Simulation summary

Calculations on CoNiCu₄ in P2/m, monoclinic with HISS (remark: doubtful: the cell isn't fully relaxed) yield a cell volume V of 72.87 Å³ and a number of formula units Z of 1.
Calculations on Ag₂InGaSe₄ in I4̄2m, tetragonal with rMS-RPBEl yield a cell volume V of 432.4 Å³ and a number of atoms in the cell of 16.
Calculations on Sr₄IrO₆ in R3̄c, rhombohedral with r2SCAN yield a cell volume V (hexagonal axes) of 983.0 Å³, a number of formula units Z of 6 and a volume per atom of 14.89 Å³.
Calculations on SnAu in Pm3̄m, cubic with LDA yield a cell volume V (Z = 1) of 41.22 Å³.
With r2SCAN+U, we obtain for infinite-layer SrFeO2 in P4/mmm a cell volume V (Z = 1) of 55.48 Å³.
Calculations on ZrBrCl in P4/nmm, tetragonal with PET-OMat-S (machine-learned potential) yield a cell volume V (6 atoms) of 143.8 Å³ and a volume per atom of 23.96 Å³.
With r2SCAN, we obtain for nickel monosilicide (NiSi) in P4/mmm, tetragonal a cell volume V of 21.85 Å³, a number of atoms in the cell of 2 and a volume per atom of 10.93 Å³.
With PET-OMat-S (machine-learned potential), we obtain for Mg₆SnP in Amm2, orthorhombic a cell volume V (Z = 2) of 356.0 Å³.